{"formula": "Ba2AuO3", "sg": "Immm, No. 71", "xc": "GAM", "unit cell volume (12 atoms) [Å³]": 235.7, "volume per atom [Å³]": 19.64}
{"formula": "MnFe6B2", "sg": "Immm, No. 71", "xc": "r²SCAN", "unit cell volume [Å³]": 373.7, "number of atoms in the cell": 36}
{"formula": "Na4Ti3OsO12", "sg": "P2_1/c, No. 14", "xc": "r²SCAN", "cell volume V (Z = 2) [Å³]": 435.6, "volume per atom [Å³]": 10.89}
{"formula": "B2 CaCd", "sg": "Pm-3m, No. 221", "xc": "r²SCAN", "cell volume (Z = 1) [Å³]": 55.59}
{"formula": "IrO2(OH)", "sg": "C2/c", "xc": "r²SCAN", "cell volume V (Z = 4) [Å³]": 177.8}
{"formula": "NiPtF6", "sg": "R-3, No. 148", "xc": "PET-OMat-S (machine-learned potential)", "unit cell volume (hexagonal axes, 24 atoms) [Å³]": 306.1, "volume per atom [Å³]": 12.75}
{"formula": "CaPt(BO3)2", "sg": "R-3, No. 148", "xc": "r²SCAN+rVV10", "volume of the unit cell (hexagonal axes) [Å³]": 315.6, "number of atoms in the cell": 30, "volume per atom [Å³]": 10.52}
{"formula": "AgPb", "sg": "Pm-3m, No. 221", "xc": "GGA-PBEsol", "volume of the conventional unit cell [Å³]": 45.76, "number of formula units Z": 1, "volume per atom [Å³]": 22.88}
{"formula": "Y2Pt9Sn", "sg": "P4/mmm, No. 123", "xc": "r²SCAN", "volume of the unit cell [Å³]": 202.7, "number of formula units Z": 1}
{"formula": "La7Po8", "sg": "Fm-3m, No. 225", "xc": "r²SCAN+rVV10", "volume of the conventional unit cell (Z = 4) [Å³]": 2275, "volume per atom [Å³]": 37.92}
{"formula": "CaSb2O6", "sg": "P6_3/mcm, No. 193", "xc": "r²SCAN", "unit cell volume [Å³]": 245.2, "number of formula units Z": 2, "volume per atom [Å³]": 13.62}
{"formula": "cubic CsPbF3", "xc": "MACE-MPA-0 (machine-learned potential)", "unit cell volume [Å³]": 118.3, "number of formula units Z": 1}
{"formula": "IrTa(PO4)3", "sg": "P1, No. 1", "xc": "r²SCAN", "volume of the unit cell [Å³]": 455.9, "number of formula units Z": 2}
{"formula": "LiAs", "sg": "P2_1/c, No. 14", "xc": "r²SCAN", "unit cell volume (Z = 8) [Å³]": 289.4}
{"formula": "HfZrTa4Mo2C6", "sg": "Pm, No. 6", "xc": "HSE06", "conventional cell volume (14 atoms) [Å³]": 172.1}
{"formula": "MgPb4S4Se", "sg": "R3m, No. 160", "xc": "GGA-PBEsol", "unit-cell volume (hexagonal axes) [Å³]": 738.2, "number of formula units Z": 3, "volume per atom [Å³]": 24.61}